First-principles data

| Formula | Space group | Functional | Unit cell volume [Å³] | Number of atoms in the cell |
|---|---|---|---|---|
| orthorhombic TaTiSi₄ | Amm2 | PET-OMAD-S (machine-learned potential) | 170.7 | 12 |
| monoclinic thallium selenite | Cc | optB86b-vdW | 489.6 | 24 |